Calculated properties

## Mo2AlKO8 in P-3m1
DFT (r2SCAN) results
bulk modulus B: 44 GPa

## Ga2BNP2 in Cm
PET-MAD-S 1.6 (machine-learned potential) results
lowest zone-centre optic mode frequency (negative when imaginary): 137.9 cm^-1

## KNaIrBr6 in P312
r2SCAN+rVV10 results
Ir magnetic moment: 0.49 μB
Br magnetic moment: 0.05 μB

## film of hexagonal InGaO3(0001) on orthorhombic LaYO3(110)
r2SCAN+rVV10 results
separation work: 2.71 J/m^2
shortest nearest-neighbor distance across the interface: 1.81 angstrom
dipole potential step across the interface: 1.24 eV

## Hg2Zn2Se3Te in R3m, neutral Zn vacancy (site 2 of 2), 32-atom cell, from the pure elements
MACE-MPA-0 (machine-learned potential) results
E_form: 1.88 eV

## UTlO3 in Pm-3m
DFT (r2SCAN) results
bulk modulus B: 148 GPa

## Zn2CaSrAs3 in C2/m, S at an interstitial site (S_i)
r2SCAN, against HSE06's band edges results
energy of the defect's acceptor level (E_VBM = 0): 0.73 eV
depth of the deepest CTL from the closest band edge: 0.11 eV

## TaNbV2Ni2 in Amm2
DFT (r2SCAN) results
number of electrons in occupied 3d states per Ni atom: 8.7
occupied Ni 3d band centre relative to EF: -2.56 eV

## BaAuIn2Al in I4mm
DFT (r2SCAN) results
number of electrons in occupied 5p states per In atom: 2.3
occupied In 5p band centre relative to EF: -2.80 eV
number of electrons in occupied 3p states per Al atom: 2.4
occupied Al 3p band centre relative to EF: -2.70 eV

## Cs2SnI6 in Fm-3m, (111) surface, ending in CsI3 over Sn, from the bulk band edges
hybrid DFT (HSE06) results
E_vac − E_CBM: 5.40 eV

## ZnRuCoY2 in Imm2
DFT (r2SCAN) results
V/N: 19.3 Å^3/atom

## AgB3O5 in Pna2_1, 600 K
DFT (r2SCAN) results
Λ_median of heat-carrying phonons: 1.0 nm
κ-weighted median phonon speed: 1.9 km s⁻¹
median lifetime of heat-carrying phonons: 0.59 ps

## CaLi2OTe in P4/mmm
DFT (r2SCAN) results
hole effective mass (harmonic mean over directions): 0.627 mₑ

## film of cubic YZn(110) on fcc Au(110), fit 2
r2SCAN+rVV10 results
separation work: 3.21 J/m^2
shortest nearest-neighbor distance across the interface: 2.66 angstrom
contact potential: -1.26 eV

## SnGaAu4Mg2 in R-3m
DFT (r2SCAN) results
Bader volume averaged over Mg sites: 5.8 Å^3
Bader volume averaged over Au sites: 25.1 Å^3
Bader volume averaged over Ga sites: 13.8 Å^3
Bader volume averaged over Sn sites: 20.4 Å^3

## hexagonal MnRbCl3 in P6_3/mmc
hybrid DFT (HSE06) results
max. abs. magnetic moment per Mn atom (within atomic spheres): 4.45 μB
experiment: MnRbCl3 (phase not stated): ordered moment 3.9 μB (for Mn, 4.2 K, from (100)+(003)+(101) magnetic lines, neutron diffraction)